Calculated properties

According to r2SCAN, Li5CuO4 [C2/m] has an εs of 8.0.